DFT results

When C18H12Br2O2 (P21) is calculated with r²SCAN+SOC, the valence spin splitting is 1 meV and the conduction spin splitting is 0.00 meV. We ran r²SCAN+rVV10 on Cs2AgPuBr6 (Fm-3m) and found that its energy above hull is 0.0 meV/atom, its cohesive energy is 3.45 eV/atom, its density is 5.07 g/cm³ and its formation energy with spin-orbit coupling is -1.708 eV/atom. We ran r²SCAN on CoIr2 (P-3m1) and found that its colour CIELAB (L*) is 88, its colour CIELAB (a*) is 3, its colour CIELAB (b*) is 3 and its colour CIELAB (C*) is 4. We ran r²SCAN+rVV10 on the CrB-type TaB (010)/tetragonal KAlF4 (001) interface and found that its shortest distance across is 3.19 Å and its interface dipole is 0.55 eV. When CaHgGe (Pnma) is calculated with r²SCAN+rVV10, the density is 7.61 g/cm³, the energy above competing phases is 36 meV/atom, the cohesive energy is 2.87 eV/atom and the states at Fermi level is 0.19 per eV per atom. When holes in BaPt(PO4)2 (C2/m) is calculated with HSE06+SOC, the Seebeck coefficient at 600 K (doping 1e+18 per cm³) is 741 μV/K, the Seebeck coefficient at 600 K (doping 1e+19 per cm³) is 542 μV/K, the Seebeck coefficient at 600 K (doping 1e+20 per cm³) is 344 μV/K and the Seebeck coefficient at 600 K (doping 1e+21 per cm³) is 150 μV/K. When Mg2SiSe4 (Pnma) is calculated with r²SCAN, the elastic constant (C44) is 25.7 GPa, the elastic constant (C55) is 23.5 GPa and the elastic constant (C66) is 24.0 GPa. We ran r²SCAN on MgGaAlSeSTe2 (P1) (ε_biax = +1% in the (010) plane) and found that its lowest optical phonon at the zone centre (negative if imaginary) is 68.02 cm⁻¹, its mean electronic relative permittivity is 5.997 and its long-wavelength refractive index (mean over directions) is 2.449. We ran r²SCAN+SOC on Ti2Co (Cmcm) and found that its orbital moments (spins along a, Co) is 0.040 μB and its orbital moments (spins along c, Co) is 0.040 μB. We ran r²SCAN on Y2TiPd9 (P4/mmm) and found that its colour CIELAB (L*) is 77, its colour CIELAB (a*) is 5, its colour CIELAB (b*) is -2 and its colour CIELAB (C*) is 5. We ran r²SCAN+rVV10 on non-crystalline Al31.2Hf5.4Zr1.9O61.5 (remark: a learned potential made the glass) and found that its density is 4.412 g/cm³, its Young's modulus is 155.279 GPa, its mean coordination of the cations is 4.948, its mean bond length is 1.887 Å and its formation energy is -3.318 eV/atom. We ran r²SCAN on Sr2HfO4 (P42/ncm) and found that its electron Frohlich coupling is 2.58, its electron polaron binding is 175 meV, its electron polaron mass is 1.1 m_e and its mean longitudinal polar phonon is 65 meV. We ran r²SCAN on SrAu2Sn2 (P4/nmm) and found that its absorption of a small sphere in water (400 to 700 nm) is 21 μm²/μm³ and its absorption of a small sphere in water (700 to 1350 nm) is 6.3 μm²/μm³. When LiSr2CoN2 (P42/mnm) (at 600 K) is calculated with r²SCAN, the frequency below which heat is carried (50%) is 70 cm-1 and the frequency below which heat is carried (90%) is 139 cm-1. When YScIn2N4 (P4mm) (+2% biaxial strain parallel to (001), zero out-of-plane strain) is calculated with HISS, the lowest optical phonon at the zone centre (negative if imaginary) is 99.04 cm⁻¹. We ran the study of adsorption in HSE06 (starting from r²SCAN's structures) on the (10-14) surface of β-MoB2 and found that its adsorption energy of H by HSE06 is -0.992 eV. We ran r²SCAN on PaMnFeP2 (I-4m2) and found that its field gradient Vzz (P) is 5.46 ×10²¹ V/m² and its field gradient's asymmetry (P) is 0.25. When Ca2B2O5 (P2_1/c) is calculated with r²SCAN, the elastic constant (C11) is 119 GPa, the elastic constant (C12) is 54.0 GPa, the elastic constant (C13) is 64.2 GPa, the elastic constant (C22) is 196 GPa, the elastic constant (C23) is 63.6 GPa and the elastic constant (C33) is 162 GPa. When VPd6Al (P4/mmm) is calculated with r²SCAN, the bulk modulus is 185 GPa. When Li2SnTe3 (Cc) is calculated with GGA-PBEsol, the volume is 31.7 Å³/atom. We ran r²SCAN with HSE06 band edges on a magnesium-on-barium antisite (Mg_Ba) in BaMg3TiN4 (Cm) (defect formation energy minimized over growth conditions) and found that its formation energy with Fermi level in mid gap is 1.71 eV. When TiAg4Zn5 (P4/mmm) is calculated with r²SCAN, the magnetisation is 0.076 T and the spin polarisation at Fermi level is 8 %. We ran r²SCAN on the (10-10) surface of Fe2Co2PtNi (P-3m1) (3.5 Å thick film) and found that its density of states within about 0.2 eV of the Fermi level is 0.613 states/eV per atom, its spin polarisation near the Fermi level is -39.43 % and its largest spin moment on one atom is 3.204 μB. We ran GGA-PBEsol on In(OH)3 (R-3) and found that its energy of formation is -1.34 eV/atom. Experiment gives In(OH)3 (Im-3) a formation enthalpy of -895 kJ/mol (298 K).